First-principles data

| crystal | space group | method | result |
|---|---|---|---|
| intermetallic Pd₄Cu₂Al | P1, #1 | DFT (r2SCAN) | volume of the unit cell 193.2 Å³; number of formula units Z 2; volume per atom 13.80 Å³ |
| Th₃PN₃ | R3̄, #148 | DFT (r2SCAN) | unit cell volume (hexagonal axes, 42 atoms) 889.1 Å³ |
| HfTaSi2 | Pmmn | DFT (PBE) | cell volume (Z = 2) 134.9 Å³ |
| intermetallic CaTmAu₂ | Fm3̄m, #225 | MS2 | volume of the unit cell (16 atoms) 351.2 Å³ |
| intermetallic Co₅Li | P4/mmm, #123 | PET-OMat-S (machine-learned potential) | cell volume 67.75 Å³; number of formula units Z 1 |
| fcc Fe | Fm-3m | DFT (PBEsol) | cell volume 39.59 Å³; number of atoms in the cell 4 |
| ZnICl | I212121 | DFT (r2SCAN) | unit cell volume (Z = 4) 402.0 Å³; volume per atom 33.50 Å³ |
| W2IrCo2Si4 | P3m1 | hybrid DFT (HSE06) | unit cell volume (Z = 1) 129.6 Å³; volume per atom 14.40 Å³ |